First-principles data

With r2SCAN+rVV10, we obtain for Ca₈Bi₅Te in I4̄ a mean net atomic charge of Ca from Bader analysis of 1.38 e, a mean net atomic charge of Bi from Bader analysis of -1.89 e and a mean net atomic charge of Te from Bader analysis of -1.56 e. Calculations on MgTl2SiSe4 in I-42m with HSE06 yield a lattice parameter along the a axis of 8.150 angstrom, a unit-cell edge length c of 6.565 angstrom, a mass density of 5.918 g/cm³, an average nearest-neighbor distance ⟨dNN⟩ of 2.579 angstrom, a shortest bond length from Se to its first coordination sphere of 2.293 angstrom and a longest Se–X distance (X = first-shell neighbor) of 2.293 angstrom. With r2SCAN, we obtain for Ti₂WSi₆ in C222 a plasma energy of 3.70 eV, a root mean square (RMS) electron velocity on the Fermi surface of 5.32 ×10⁵ m/s, a ρ0λ product of 21.9 ×10⁻¹⁶ Ω m², a minimum plasma frequency of 3.51 eV, a maximum Drude plasma frequency of 3.98 eV and an electrical resistivity times electron mean free path (ρ·λ) for transport along the best axis of 20.6 ×10⁻¹⁶ Ω m². Calculations on La2Mo3O12 in P-421m with r2SCAN yield a Froehlich coupling parameter of the electron polaron of 5.36, an Eb (electron polaron) of 287 meV, an effective mass of the electron polaron of 10 m0 and an average LO phonon energy of 49 meV. With r2SCAN+rVV10, we obtain for C₃H₅N₄NaO₆ in P2₁/c an in-plane effective electron mass m*e,∥ of 15 m0, an electron density-of-states effective mass of 17 m0, a conduction band effective density of states Nc at 300 K of 1.8e+21 cm⁻³, an energy separation to the next conduction band of 0.00 eV, an effective mass of holes of 3.2 m0 and an intralayer hole effective mass of 2.1 m0. Calculations on t-HfO₂(001)/rhombohedral Ga₂O₃(0001) with r2SCAN+rVV10 with HSE06 band edges yield a ΔEv (HfO₂ relative to Ga₂O₃) of -0.929 eV and a ΔEc (HfO₂ relative to Ga₂O₃) of 0.741 eV. In experiments on the interface of Ga2O3 with HfO2, the valence band offset is 0.5 eV (HfO2's edge is the higher, Ga2O3 is beta phase). In experiments on the interface of HfO2 with Ga2O3, the conduction band offset is 1.3 eV (HfO2's edge is the higher, single crystal, HfO2 by ALD, XPS Kraut method). Calculations on DyBe₁₃ in Fm3̄c with r2SCAN yield a plasma energy of 4.22 eV, a root mean square (RMS) electron velocity on the Fermi surface of 6.05 ×10⁵ m/s and a ρ0λ product of 17.7 ×10⁻¹⁶ Ω m². Calculations on L12 Ni₃Sn in Pm3̄m with r2SCAN yield an upper limit of the phonon spectrum of 276 cm^-1, an average phonon frequency of 177 cm^-1, a Debye temperature from the first moment of the phonon density of states of 340 K, a largest phonon DOS gap of 0 cm^-1, a ZPVE of 32.9 meV per atom and a mass-specific isochoric heat capacity at 298 K of 0.317 J/(g K). Calculations on MnSbSe₄ in P2/m with r2SCAN+rVV10 yield a vertical distance between the top and bottom atoms of a layer of 3.08 angstrom, a repeat distance per layer in the bulk of 5.90 angstrom and a min. interlayer contact length of 3.51 angstrom. With r2SCAN+U, we obtain for BaNiRu₂O₈ in C2/m an elastic stiffness constant C44 of 26.2 GPa, an elastic stiffness constant C55 of 23.6 GPa, an elastic stiffness constant C66 of 12.4 GPa, an elastic stiffness constant C15 of -16.1 GPa, an elastic stiffness constant C25 of -7.0 GPa and an elastic stiffness constant C35 of -12.1 GPa. With r2SCAN+rVV10, we obtain for AuGaTe₂ in P1 a calculated minimum direct band gap of 1.19 eV and a calculated band gap including spin-orbit coupling of 0.51 eV. With r2SCAN, we obtain for Li₃Mn₂PuS₆ in C2/m an enthalpy of formation of -1.4 eV atom⁻¹. Calculations on electrons in K2MoO4 in C2/m with r2SCAN+SOC yield a Seebeck coefficient S at T = 900 K and doping concentration 1e+18 cm⁻³ of -795 μV K⁻¹, a Seebeck coefficient S at T = 900 K and doping concentration 1e+19 cm⁻³ of -597 μV K⁻¹, a Seebeck coefficient S at T = 900 K and doping concentration 1e+20 cm⁻³ of -399 μV K⁻¹ and a Seebeck coefficient S at T = 900 K and doping concentration 1e+21 cm⁻³ of -204 μV K⁻¹. With r2SCAN+rVV10, we obtain for CaLaAgTe₃ in P2₁/m an Ag-site Vzz of 1.69 ×10²¹ V/m², an asymmetry parameter η of the Ag EFG tensor of 0.53, a Ca-site Vzz of -1.39 ×10²¹ V/m², an asymmetry parameter η of the Ca EFG tensor of 0.32, a Ca quadrupolar coupling constant CQ (absolute value) of 1.37 MHz and a highest zero-field quadrupole resonance frequency of the Ca nuclei of 0.290 MHz. Calculations on YNiAs in P63mc (on the lattice of YPdAs) with PBEsol yield a lowest ω_opt(Γ) (< 0 if imaginary) of 76.82 cm^-1. Calculations on Cs₂CdBr₄ in P2₁/c with r2SCAN+rVV10 yield a mh at 2° to [100] of 0.94 m0, a hole effective mass along b of 16 m0 and an effective mass of holes at 2° to the ab-plane normal of 25 m0. Calculations on Ti₃AuC in Cmcm with r2SCAN yield an elastic stiffness constant C44 of 95.9 GPa, an elastic stiffness constant C55 of 88.9 GPa and an elastic stiffness constant C66 of 66.3 GPa. Calculations on C13H11CuN3O6 in P-1 with r2SCAN+rVV10 yield an O–H nearest-neighbor distance of 0.98 angstrom, a C–H nearest-neighbor distance of 1.08 angstrom, a C–O nearest-neighbor distance of 1.23 angstrom, a C–N nearest-neighbor distance of 1.29 angstrom, a shortest C–C distance of 1.38 angstrom and a Cu–N nearest-neighbor distance of 1.89 angstrom. Calculations on Na2GeS3 in P21/c with r2SCAN yield a strongest infrared line wavenumber of 393 cm^-1, an intensity of the strongest IR band of 227 km/mol, a total infrared absorption intensity of 1462 km/mol and a highest LO frequency of the IR-active modes of 453 cm^-1. Calculations on BaCu₂(PO₄)₂ in P1̄ with r2SCAN+U yield an enthalpy of formation of -2.3 eV atom⁻¹. With r2SCAN, we obtain for Sr₃GaN₃ (101̄1) in P6₃/m (Sr termination above N) a mean in-plane tensile surface stress of -0.8 N/m. Calculations on body-centered cubic W(111)/monoclinic PbTi₃O₇(001) with r2SCAN+rVV10 (remark: this method failed a lab check: work of separation) yield an interface separation energy of 2.39 J m-2. With r2SCAN, we obtain for Y₂CuSn₆ in Cmmm an elastic stiffness constant C11 of 118 GPa, an elastic stiffness constant C12 of 37.4 GPa, an elastic stiffness constant C13 of 57.8 GPa, an elastic stiffness constant C22 of 106 GPa, an elastic stiffness constant C23 of 39.2 GPa and an elastic stiffness constant C33 of 105 GPa. Calculations on CaP₂S₆ in C2/c with HSE06 yield a calculated minimum direct band gap of 3.11 eV and a calculated band gap including spin-orbit coupling of 3.11 eV.